Calculated properties

formula & space group & method & lowest Γ-point phonon frequency excluding acoustic modes (imaginary reported as negative) [cm^-1] \\
\hline
Sc$_2$S$_2$Se & Immm, orthorhombic & DFT (r2SCAN) & 78.30 \\